Formula	Symmetry	Case	Theory	Remark	Only thermodynamically stable charge state [e]
zinc-blende InP	F-43m	Be on In's site next to interstitial H	HSE06	shallow levels aren't counted	0